Compound, Space group, Method, Result, lab value
AgPbSbSe3, Cm, r2SCAN+rVV10, density 7.28 g/cm^3; atomisation energy per atom 3.21 eV atom⁻¹, -
rhombohedral AuRb4F5, R-3m, DFT (r2SCAN), density 4.53 g/cm^3; energy above the convex hull of competing phases 46 meV/atom; atomisation energy per atom 3.53 eV atom⁻¹, -
cubic Cs2SeF6, Fm-3m, r2SCAN+rVV10, density 4.23 g/cm^3; energy above the convex hull of competing phases 16 meV/atom; atomisation energy per atom 3.51 eV atom⁻¹, -
CsBrF2, P4/mmm, DFT (r2SCAN), density 3.91 g/cm^3; energy above the convex hull of competing phases 19 meV/atom; atomisation energy per atom 2.81 eV atom⁻¹, -
tetragonal CoTl2F4, I4/mmm, DFT (r2SCAN), density 7.69 g/cm^3; energy above the convex hull of competing phases -4 meV/atom; atomisation energy per atom 3.84 eV atom⁻¹, -
tetragonal ordered Zr2.5Ti0.5Al, I4/mmm, DFT (r2SCAN), density 5.72 g/cm^3; energy above the convex hull of competing phases 25 meV/atom; atomisation energy per atom 5.32 eV atom⁻¹; D(E_F) 0.70 per eV per atom, -
NaCl-type cadmium telluride, -, hybrid DFT (HSE06), density 7.12 g/cm^3; energy above the convex hull of competing phases 215 meV/atom, "CdTe (zincblende, F-43m): density 5.87 g/cm³"
hexagonal CrBaKF6, P6_3mc, r2SCAN+U, density 4.35 g/cm^3, -
orthorhombic ZnEuSiS4, Ama2, DFT-PBE, density 3.87 g/cm^3; energy above the convex hull of competing phases 1 meV/atom; atomisation energy per atom 3.99 eV atom⁻¹, -
Na6CaSeS3, P63mc, DFT (r2SCAN), density 2.16 g/cm^3; energy above the convex hull of competing phases 110 meV/atom; atomisation energy per atom 3.19 eV atom⁻¹, -
monoclinic MnPb2F6, C2/m, DFT (r2SCAN), density 7.24 g/cm^3; energy above the convex hull of competing phases 32 meV/atom; atomisation energy per atom 4.21 eV atom⁻¹, "MnPb2F6 (tetragonal, P42/nbc): density 7.1 g/cm³ (powder, pycnometry)"
SiTe, R3m, DFT-PBE, density 5.10 g/cm^3; energy above the convex hull of competing phases 245 meV/atom; atomisation energy per atom 3.29 eV atom⁻¹; D(E_F) 0.02 per eV per atom, -
tetragonal NiLiN, P4/mmm, DFT (r2SCAN), density 4.14 g/cm^3; energy above the convex hull of competing phases 156 meV/atom; atomisation energy per atom 3.82 eV atom⁻¹, -
LiHf2AsSe3, P-1, DFT (r2SCAN), density 6.85 g/cm^3; atomisation energy per atom 4.91 eV atom⁻¹, -
monoclinic yttrium(III) chloride, C2/m, r2SCAN+D4, density 2.63 g/cm^3, "density 2.61 g/cm³ (monoclinic, 298 K, X-ray density)"
MoAlSi, P3112, DFT (r2SCAN), density 5.90 g/cm^3; energy above the convex hull of competing phases 15 meV/atom; atomisation energy per atom 5.03 eV atom⁻¹; D(E_F) 0.54 per eV per atom, -
rhombohedral Co4MnTiSi2, R-3m, DFT (r2SCAN), density 7.26 g/cm^3; energy above the convex hull of competing phases 4 meV/atom; atomisation energy per atom 5.10 eV atom⁻¹; D(E_F) 0.21 per eV per atom, -
monoclinic Ti2UO6, C2/m, r2SCAN+U, density 6.30 g/cm^3; energy above the convex hull of competing phases -12 meV/atom, "density 6.35 g/cm³ (brannerite, single crystal)"
cubic Be2IrV, F-43m, DFT (r2SCAN), density 9.65 g/cm^3; atomisation energy per atom 5.29 eV atom⁻¹, -
Pb2MnTeO6, Fm-3m, DFT (r2SCAN), density 8.72 g/cm^3; atomisation energy per atom 4.21 eV atom⁻¹, "density 8.643 g/cm³ (cubic, single crystal, X-ray density)"
monoclinic copper(II) ferrite, Cm, DFT (r2SCAN), density 5.43 g/cm^3; atomisation energy per atom 4.88 eV atom⁻¹, "CuFe2O4 (spinel, I41/amd): density 5.35 g/cm³ (slow-cooled)"
monoclinic MnB2O4, C2/c, r2SCAN+U+rVV10, density 3.99 g/cm^3; energy above the convex hull of competing phases 3 meV/atom, -
Mo2Al3B10, P6/mmm, DFT-PBEsol, density 4.96 g/cm^3; D(E_F) 0.35 per eV per atom, -
orthorhombic KBOS, Cmc2_1, r2SCAN+rVV10, density 2.04 g/cm^3; energy above the convex hull of competing phases 44 meV/atom; atomisation energy per atom 5.06 eV atom⁻¹, -